Compound & Symmetry & System & Functional & Remark & Result \\
\hline
triclinic Dy$_2$CuGe$_4$O$_{12}$ & P$\bar{1}$ & - & r2SCAN & 4f levels left out & E above hull 24 meV/atom; D$_{calc}$ 5.78 g/cm3; total moment (4f moments not included) 1 μB per formula unit \\
Ac2OsO6 & P21/c & - & r2SCAN & - & V$_{zz}$(Ac) -21.0 ×10²¹ V/m²; EFG asymmetry parameter η at the Ac site 0.30 \\
trigonal Sn$_6$CuTi$_{10}$ & P$\bar{3}$1m & - & r2SCAN & - & Ti–Cu nearest-neighbor distance 2.55 angstrom; Ti–Sn nearest-neighbor distance 2.77 angstrom; shortest Ti–Ti distance 2.77 angstrom \\
monoclinic Ni$_2$Zr$_6$N & C2/m & - & r2SCAN & - & formation enthalpy -0.7 eV per atom \\
InF3 & R-3c & - & r2SCAN & - & frequency of the most intense Raman mode 227 cm⁻¹; area % of the strongest Raman peak 90; Raman scattering efficiency of the most intense mode 60 ×10⁻⁹ per cm per sr; Raman efficiency (total) 67 ×10⁻⁹ per cm per sr; isotropic average of the electronic dielectric tensor 2.23 \\
monoclinic Pu$_2$LiK$_3$S$_6$ & C2/m & - & r2SCAN+rVV10 & - & effective density of states at the valence band edge at 300 K 7.1e+19 cm⁻³; valence-band separation E$_{v1}$ − E$_{v2}$ within the VBM spin channel 0.02 eV; separation of the valence-band edges of the two spin channels 0.81 eV \\
ScSb3S6 & P21/m & holes & HSE06 + SOC & - & thermoelectric power at 300 K and a carrier density of 1e+18 cm⁻³ 528 μV/K; thermoelectric power at 300 K and a carrier density of 1e+19 cm⁻³ 330 μV/K; thermoelectric power at 300 K and a carrier density of 1e+20 cm⁻³ 146 μV/K; thermoelectric power at 300 K and a carrier density of 1e+21 cm⁻³ 10 μV/K \\
Tl2CaInCl5 & Cmc21 & - & r2SCAN+rVV10 & - & number of 6s electrons per thallium atom in filled states 1.9; DOS-weighted average of E − E$_{VBM}$ over occupied Tl 6s states -3.45 eV; number of 6p electrons per thallium atom in filled states 0.8; number of 5s electrons per indium atom in filled states 1.9; DOS-weighted average of E − E$_{VBM}$ over occupied In 5s states -1.93 eV; number of 5p electrons per indium atom in filled states 0.8 \\
CsLaZnSe3 & Cmcm & - & r2SCAN+rVV10 & - & electron mass parallel to the a-axis 0.26 m_0; electron effective mass m$_e$* along the c direction 0.39 m_0; electron effective mass along b 0.99 m_0 \\
orthorhombic LiGe$_2$N$_3$ & Cmc2$_1$ & at T = 600 K & r2SCAN & - & median mean free path of heat-carrying phonons 78 nm; median v$_g$ (heat carriers) 3.9 km s⁻¹; median phonon lifetime (heat-carrying modes) 18 ps \\
Y6RhP2S3 & C2/m & - & r2SCAN & - & calculated VBM–CBM gap 0.0 eV \\
Ba3SmIr2O9 & P63/mmc & - & r2SCAN & - & total moment (4f moments not included) 0.96 μB per formula unit; magnetisation excluding the 4f contribution 0.050 T; spin polarization P at E$_F$ (%, excl. 4f moments) -59 \\